PdAu6Sn (I4/mmm) was studied in PET-OMat-S (machine-learned potential), where its elastic constant C44 equals 16.65 GPa, its Poisson's ratio (Voigt–Reuss–Hill average) equals 0.449, its isotropic aggregate VP equals 2.971 km s⁻¹, its shear sound speed (polycrystalline) equals 0.902 km s⁻¹ and its Debye temperature derived from elastic moduli equals 116.4 K. ScPt₂Co (No. 123) was studied in SevenNet-l3i5 (machine-learned potential), where its elastic constant C44 equals 83.63 GPa, its Poisson's ratio (Voigt–Reuss–Hill average) equals 0.343, its isotropic aggregate VP equals 4.562 km s⁻¹, its shear sound speed (polycrystalline) equals 2.229 km s⁻¹ and its Debye temperature derived from elastic moduli equals 300.8 K. B2 ScZn (No. 221) was studied in rev-vdW-DF2, where its elastic constant C44 equals 66.77 GPa, its Poisson's ratio (Voigt–Reuss–Hill average) equals 0.261, its isotropic aggregate VP equals 5.231 km s⁻¹, its shear sound speed (polycrystalline) equals 2.975 km s⁻¹ and its Debye temperature derived from elastic moduli equals 372.2 K. Within PET-OMat-S (machine-learned potential), Y2CoNi4Ge3 (P-4m2) is found to have an elastic constant C44 of 55.43 GPa, a Poisson's ratio (Voigt–Reuss–Hill average) of 0.353, an isotropic aggregate VP of 4.947 km s⁻¹, a shear sound speed (polycrystalline) of 2.360 km s⁻¹ and a Debye temperature derived from elastic moduli of 316.0 K. Within MEAM (force field), FeCo₄Ni₂ (No. 160) (remark: doubtful: the cell isn't fully relaxed) is found to have an elastic constant C44 of 88.40 GPa, a Poisson's ratio (Voigt–Reuss–Hill average) of 0.318, an isotropic aggregate VP of 6.258 km s⁻¹, a shear sound speed (polycrystalline) of 3.233 km s⁻¹ and a Debye temperature derived from elastic moduli of 482.3 K. Within SevenNet-l3i5 (machine-learned potential), PdAuAg (No. 107) is found to have an elastic constant C44 of 52.13 GPa, a Poisson's ratio (Voigt–Reuss–Hill average) of 0.383, an isotropic aggregate VP of 3.592 km s⁻¹, a shear sound speed (polycrystalline) of 1.565 km s⁻¹ and a Debye temperature derived from elastic moduli of 204.3 K. ZrOsCoGa (No. 216) (on the lattice of ZrFeCoGa) was studied in DFT (PBEsol), where its elastic constant C44 equals 128.3 GPa, its largest local spin magnetic moment μ_spin equals 0.000 Bohr magnetons, its Poisson's ratio (Voigt–Reuss–Hill average) equals 0.343, its isotropic aggregate VP equals 6.011 km s⁻¹, its shear sound speed (polycrystalline) equals 2.937 km s⁻¹ and its Debye temperature derived from elastic moduli equals 415.5 K. Sb3GaS3Se3 (R3) was studied in SevenNet-l3i5 (machine-learned potential) (remark: doubtful: it relaxed to a cell whose proportions differ from the given one's by over 8%), where its elastic constant C44 equals 2.57 GPa, its Poisson's ratio (Voigt–Reuss–Hill average) equals 0.394, its isotropic aggregate VP equals 2.289 km s⁻¹, its shear sound speed (polycrystalline) equals 0.957 km s⁻¹ and its Debye temperature derived from elastic moduli equals 104.6 K.